First-principles data

TiNi6As (P4/mmm) by PBEsol (remark: without LO-TO splitting) => ω_max(Γ) 292 1/cm
C4H12Br4FeAs (F-43m), +3% shear strain between [001] and [110] by revPBE0 (remark: doubtful: the step to a band edge, which was taken from another method's bands, may not hold here) => theoretical band-gap energy 3.97 eV
I4/mmm In(101) on P6/mmm YB2(10-11), fit 2 by r2SCAN+rVV10 => W_sep 1.85 J/m², shortest interfacial contact distance 2.36 Å, contact potential difference Φ(In) − Φ(YB2) 0.719 eV
BaAg2In2 (I4/mmm) by r2SCAN => principal EFG component V_zz at the In site 0.61 ×10²¹ V/m², η_Q(In) 0.00, abs(C_Q) for In 11.3 MHz, highest-frequency In NQR line 1.88 MHz
MgFe2O4 (Cmcm), (130) facet, top layer O, then Mg by r2SCAN+U => surface relaxation Δz of the outer O atoms (relative to the slab center, outward positive) 0.02 Å
Ti2GeN (P6_3/mmc) by r2SCAN => plasma frequency ω_p 5.2 eV, RMS Fermi speed 0.52 ×10⁶ m/s, logarithmic average phonon frequency ω_log 28 meV, Allen–Dynes root-mean-square phonon frequency ω_2 37 meV, product λ⟨ω²⟩ of electron-phonon coupling strength and mean-square phonon energy 630 meV², λ-weighted median phonon energy 29 meV
TiMoCAs (P-6m2) by PBEsol => lowest ω_opt(Γ) (< 0 if imaginary) 104.4 1/cm, ab-plane electron-phonon resistivity at 300 K 49.22 micro-ohm cm, phonon contribution to the c-axis resistivity at 300 K 41.06 micro-ohm cm, electron-phonon coupling constant λ 0.609, 300 K electron mean free path 3.698 nm
Cu2GaF6 (Pnnm), (101) facet, top layer F, then CuF by r2SCAN => direction-averaged surface stress (tensile positive) 0.6 N/m
K3ScSb2S6 (C2/m) by r2SCAN+rVV10 shifted to the HSE06 gap => n(589 nm, E ⊥ ab) 2.71, n_a(589 nm) 3.46, n_b(589 nm) 3.47
Ta3W (Cmcm) by r2SCAN => Ta 5d partial density of states at the Fermi level per eV per Ta atom 0.81, W 5d partial density of states at the Fermi level per eV per W atom 0.59
ScInTeS5 (P1) by HSE06 (remark: doubtful: it includes the strain energy of another functional's geometry) => formation enthalpy -0.71 eV atom⁻¹
Sr6Co3ScO12 (P1) by r2SCAN+U => second-order elastic constant C24 2.2 GPa, second-order elastic constant C25 12.1 GPa, second-order elastic constant C26 1.5 GPa, second-order elastic constant C34 2.4 GPa, second-order elastic constant C35 6.3 GPa, second-order elastic constant C36 16.2 GPa
CaAl6 (P4/nbm) by r2SCAN => real part of the dielectric function at 633 nm -3.3, imaginary relative permittivity (2nk) at 633 nm 34
beta-brass (CuZn) (Pm-3m) by anisotropic Eliashberg theory in r2SCAN => anisotropic Migdal–Eliashberg critical temperature T_c calculated with r²SCAN 0.0 K
La4Mg3Fe2 (P2/m) by r2SCAN => magnetic moment 0.00 μ_B/atom
Sc4Co3Sb4 (Pm) by r2SCAN => plasma frequency 1.46 eV, RMS Fermi velocity 2.25 ×10⁵ m/s, figure of merit ρ_0λ 61.9 ×10⁻¹⁶ Ω m², minimum plasma energy ħω_p 1.15 eV, maximum plasma energy ħω_p 1.60 eV, electrical resistivity times electron mean free path (ρ·λ) for transport along the best axis 50.8 ×10⁻¹⁶ Ω m²
SrO4Cl2 (Ccce), sheet, 1 layer by r2SCAN+rVV10 => surface electron affinity χ 1.40 eV
tetra-auricupride (CuAu) by r2SCAN => electronic DOS at the Fermi energy 0.28 per eV per atom
KZnInBr4 (P2_1/m) by r2SCAN+rVV10 shifted to the HSE06 gap => n_b(589 nm) 1.99, refractive index n for 589 nm light polarised nearly normal to the b–c plane 2.01, n(589 nm) at 3° from c 2.07
YAgSe2 (P212121) by r2SCAN => m_e* (DOS) 1.6 m0, conduction-band effective DOS at 300 K 5.2e+19 cm⁻³, ΔE to next CB 0.00 eV, valence-band hole effective mass 0.60 m0, valence band DOS mass 0.60 m0, effective valence band density of states (300 K) 1.2e+19 cm⁻³
Sr5(AsO4)3F (P63/m) by r2SCAN => ω_LO,max 877 1/cm
BaMgTe2 (I-42d) by HSE06+D3 => theoretical band-gap energy 2.08 eV
HfNb4Ir5 (P4/mmm) by r2SCAN => η_Q(Hf) 0.00
RbNdSiSe4 (P2_1/m) by r2SCAN+rVV10 shifted to the HSE06 gap => refractive index extrapolated to infinite wavelength 2.32, optical dielectric constant 5.39, n at 589 nm 2.45, optical anisotropy Δn in the long-wavelength limit 0.096, double refraction for 589 nm light 0.125, Abbe number 13
perovskite CuSeO3 (Pnma), O and Se on each other's sites, charge: 0 by r2SCAN => swap energy ΔE_swap for two nearby atoms 5.92 eV
Bi2MgTiO6 (P2_1/c) by r2SCAN shifted to the HSE06 gap + SOC => E_onset (direct absorption, α = 1/μm) 3.36 eV, theoretical excess of the optical onset over the energy gap 0.30 eV, E_onset (direct absorption, α = 10/μm) 3.61 eV, α_dir(589 nm) 0.00 per μm, theoretical maximum power conversion efficiency of a 0.5 μm thick solar cell from direct absorption 1.8 %
KAu(IO3)4 (C2), potassium vacancy (VK), in equilibrium with the phases into which the crystal would decompose by r2SCAN with HSE06 band edges (remark: further charges may be stable) => defect formation energy at the valence band maximum (q = +1) 1.86 eV, defect formation energy at the valence band maximum (q = 0) 1.36 eV, defect formation energy at the valence band maximum (q = -1) 2.60 eV
C12H10FN3O (P2_1) by r2SCAN+rVV10 => occupation n_2p per C atom 2.8, centre of gravity of the occupied C 2p states with respect to the top of the valence band -5.47 eV, occupation n_1s per H atom 0.7, centre of gravity of the occupied H 1s states with respect to the top of the valence band -6.72 eV, occupation n_2p per O atom 4.6, centre of gravity of the occupied O 2p states with respect to the top of the valence band -3.57 eV
TlIO2Cl2 (Cmcm) by r2SCAN+rVV10 => electron effective mass along the a axis 0.20 m0, electron effective mass along c 0.34 m0, electron mass parallel to the b-axis 26 m0
Cs2CaCl3F (Immm) by r2SCAN+rVV10 shifted to the HSE06 gap => n_a(589 nm) 1.62, n_b(589 nm) 1.64, index of refraction for c-polarized light (589 nm) 1.64
rhombohedral LaFeO3 by r2SCAN+U => principal EFG component V_zz at the O site 3.54 ×10²¹ V/m², η_Q(O) 0.45, abs(C_Q) for O 2.19 MHz, highest-frequency O NQR line 0.633 MHz
Hf2ZrSiS8 (P-42m) by HSE06 => formation enthalpy -1.27 eV atom⁻¹